Within r2SCAN+rVV10, Cs₂OsO₄Br₂ (#160) is found to have a magnetization M of 0.00 Bohr magnetons per atom. La₂Se₂S (#62) was studied in HSE06, where its magnetization M equals 0.00 Bohr magnetons per atom. Ag₂F (#115) was studied in HSE06, where its magnetization M equals 0.00 Bohr magnetons per atom. Within r2SCAN+U, CsCrCl₃ (#9) is found to have a magnetization M of 0.00 Bohr magnetons per atom. ThReSi (#129) was studied in GGA-PBE, where its magnetization M equals 0.00 Bohr magnetons per atom. Within r²SCAN, Cs₂(NH₂)F (#8) is found to have a magnetization M of 0.00 Bohr magnetons per atom. Within r²SCAN, Zr₂Co₁₇ (#166) is found to have a magnetization M of 1.45 Bohr magnetons per atom. Au₃ScCl₆ (#12) was studied in r2SCAN+rVV10, where its magnetization M equals 0.00 Bohr magnetons per atom. FrVOF₃ (#100) was studied in r2SCAN+rVV10, where its magnetization M equals 0.00 Bohr magnetons per atom. YbPd₂ (#227) was studied in r²SCAN (remark: the magnetic order is undecided), where its magnetization M equals 0.00 Bohr magnetons per atom. Within r2SCAN+U, TiVF₆ (#148) is found to have a magnetization M of 0.38 Bohr magnetons per atom. Within r2SCAN+U, Li₃Ni₄Al₃O₁₀ (#10) is found to have a magnetization M of 0.00 Bohr magnetons per atom. Within HSE06, MgB2C2 (Cmce) is found to have a magnetization M of 0.00 Bohr magnetons per atom. LiCuGa (#194) was studied in r²SCAN, where its magnetization M equals 0.00 Bohr magnetons per atom. TaRe₂Si (#225) was studied in r²SCAN, where its magnetization M equals 0.00 Bohr magnetons per atom. Within r²SCAN, MoNiB2 (Pnma) is found to have a magnetization M of 0.00 Bohr magnetons per atom. LaLuHg2 (P4/mmm) was studied in GGA-PBE, where its magnetization M equals 0.00 Bohr magnetons per atom. Sr₄GaGe₃ (#25) was studied in r²SCAN, where its magnetization M equals 0.00 Bohr magnetons per atom. Within r²SCAN, LiMgAlF₆ (#149) is found to have a magnetization M of 0.00 Bohr magnetons per atom. Within r²SCAN, Zn(OH)₂·H₂O (#7) is found to have a magnetization M of 0.00 Bohr magnetons per atom. Ba₃Fe₈Ge₂As₆ (#38) was studied in GGA-PBE, where its magnetization M equals 0.00 Bohr magnetons per atom. w-BN (#186) was studied in HSE06, where its magnetization M equals 0.00 Bohr magnetons per atom. Within HSEsol, BaSrHfO₄ (#62) is found to have a magnetization M of 0.00 Bohr magnetons per atom. Within r²SCAN, BaPt (#63) is found to have a magnetization M of 0.00 Bohr magnetons per atom.